a learned potential, quasi-harmonic to first order, at constant pressure, without any electrons' part, on a structure that the potential relaxed and DFT didn't run on As4Co4Mn3 (P-43m) finished: heat capacity at constant pressure at 300 K by a learned potential = 260 J/(mol K)
a learned potential, quasi-harmonic to first order, at constant pressure, without any electrons' part, on a structure that the potential relaxed and DFT didn't run on calcite-type AlBO3 finished: heat capacity at constant pressure at 300 K by a learned potential = 69.0 J/(mol K)